First-principles data

Formula  Space group  Case  Functional  Result  measured
h-BN  P63/mmc, hexagonal  pressurized to 3 GPa  GFN1-xTB (tight binding)  bulk modulus K 164 GPa  BN (h-BN, P63/mmc) at ambient pressure: bulk modulus = 36.7 GPa
NaCaAl4  Pmma, orthorhombic  -  r2SCAN  net spin moment 0.00 μB/atom  -